Computed values

r2SCAN gives Na₄B₂O₅ [#15] (at 300 K) a lattice thermal conductivity (κl) along [100] of 2.7 W/m-K, a lattice thermal conductivity along the b axis of 1.9 W/m-K and a lattice thermal conductivity along [001] of 2.1 W/m-K.
HSE06 gives Hg₅Zn₂Se₂Te₅ [#8] a calculated energy gap between occupied and unoccupied states of 0.120 eV.
r2SCAN predicts that Fe₂Pd₆B(311) [#225] has a surface formation energy of 1.71 J/m².
r2SCAN predicts that Ce₂NpHfN₄ [#10] has an atomic volume of 14.5 Å3/atom.